{"formula": "VS2", "sg": "#64", "case": "atomically thin sheet, 1 layer thick", "xc": "PBEsol+DMFT", "electronic specific-heat coefficient γ [mJ/(mol K²)]": 11.598}
{"formula": "ScCu5Sn2", "sg": "#123", "xc": "r2SCAN", "energy above the convex hull [meV/atom]": 125, "cohesion energy [eV per atom]": 3.86, "density of states at the Fermi energy [per eV per atom]": 0.32, "bare Sommerfeld coefficient [mJ/(mol K²)]": 6.08, "density ρ [g/cc]": 8.13, "ΔE_f with SOC [eV per atom]": -0.101}
{"formula": "LaFe3Si2", "sg": "#194", "xc": "r2SCAN", "energy above the convex hull [meV/atom]": 0.0, "cohesion energy [eV per atom]": 5.00, "density of states at the Fermi energy [per eV per atom]": 0.51, "bare Sommerfeld coefficient [mJ/(mol K²)]": 7.14, "density ρ [g/cc]": 6.14}
{"formula": "NbAl2", "sg": "#10", "xc": "PBEsol+DMFT", "electronic specific-heat coefficient γ [mJ/(mol K²)]": 3.378}
{"formula": "Ca2TaN3", "sg": "#36", "xc": "r2SCAN", "heat capacity at 50 K and constant volume [J/(mol K)]": 17.4, "heat capacity at 100 K and constant volume [J/(mol K)]": 48.6, "heat capacity at 200 K and constant volume [J/(mol K)]": 92.4, "heat capacity at 298 K and constant volume [J/(mol K)]": 114.6, "heat capacity at 600 K and constant volume [J/(mol K)]": 138.6, "heat capacity at 1000 K and constant volume [J/(mol K)]": 145.2}
{"formula": "ZrCr2Al4", "sg": "I4/mmm", "xc": "PBEsol+DMFT", "electronic specific-heat coefficient γ [mJ/(mol K²)]": 19.026}
{"formula": "Sr3La2Sb4", "sg": "#92", "xc": "PET-MAD, harmonic, at constant volume, on a structure that the potential relaxed and DFT didn't", "harmonic heat capacity at 298 K by a learned potential [J/(mol K)]": 220.5}
{"formula": "IrCo", "sg": "#166", "xc": "PBEsol+DMFT", "electronic specific-heat coefficient γ [mJ/(mol K²)]": 18.486}
{"formula": "orthorhombic Ag2Se", "xc": "PET-OMAD-S (machine-learned potential)", "softest optical mode frequency at q = 0 (negative if unstable) [cm-1]": 30.39, "mean linear thermal expansivity at room temperature [ppm/K]": 23.59, "Gruneisen gamma at room temperature": 2.405, "C_p(300 K) [J/(mol K)]": 76.86, "third-law entropy at 298.15 K [J/(mol K)]": 142.65, "expt.": "linear thermal expansion coefficient = 35.4 10⁻⁶/K (α, orthorhombic, 298 K), heat capacity = 82.74 J/(mol K) (single crystal, 295.3 K), standard entropy = 150.71 J/(mol K) (298 K)"}
{"formula": "BaCaGe4", "sg": "#71", "xc": "r2SCAN", "energy above the convex hull [meV/atom]": 128, "cohesion energy [eV per atom]": 3.74, "density of states at the Fermi energy [per eV per atom]": 0.37, "bare Sommerfeld coefficient [mJ/(mol K²)]": 5.28, "density ρ [g/cc]": 5.00}
{"formula": "Sr8Mg2Au", "sg": "#12", "xc": "r2SCAN", "energy above the convex hull [meV/atom]": 64, "cohesion energy [eV per atom]": 2.06, "density of states at the Fermi energy [per eV per atom]": 0.99, "bare Sommerfeld coefficient [mJ/(mol K²)]": 25.6, "density ρ [g/cc]": 3.33, "ΔE_f with SOC [eV per atom]": -0.132}
{"formula": "IrCo2NiGa4", "sg": "R-3m", "xc": "PBEsol+DMFT", "electronic specific-heat coefficient γ [mJ/(mol K²)]": 38.208}
{"formula": "YRhCu4", "sg": "#216", "xc": "r2SCAN", "energy above the convex hull [meV/atom]": 57, "cohesion energy [eV per atom]": 4.45, "density of states at the Fermi energy [per eV per atom]": 0.57, "bare Sommerfeld coefficient [mJ/(mol K²)]": 7.98, "density ρ [g/cc]": 8.74}
{"formula": "SrNiRhGe2", "sg": "#119", "xc": "r2SCAN", "energy above the convex hull [meV/atom]": 47, "cohesion energy [eV per atom]": 4.57, "density of states at the Fermi energy [per eV per atom]": 0.52, "bare Sommerfeld coefficient [mJ/(mol K²)]": 6.10, "density ρ [g/cc]": 7.08}
{"formula": "KF·2H2O", "sg": "#26", "xc": "r2SCAN+rVV10", "heat capacity at 50 K and constant volume [J/(mol K)]": 28.8, "heat capacity at 100 K and constant volume [J/(mol K)]": 62.4, "heat capacity at 200 K and constant volume [J/(mol K)]": 95.2, "heat capacity at 298 K and constant volume [J/(mol K)]": 114.4, "heat capacity at 600 K and constant volume [J/(mol K)]": 143.2, "heat capacity at 1000 K and constant volume [J/(mol K)]": 160.8}
{"formula": "SrNiPdSi2", "sg": "#119", "xc": "r2SCAN", "energy above the convex hull [meV/atom]": 53, "cohesion energy [eV per atom]": 4.61, "density of states at the Fermi energy [per eV per atom]": 0.57, "bare Sommerfeld coefficient [mJ/(mol K²)]": 6.70, "density ρ [g/cc]": 5.84}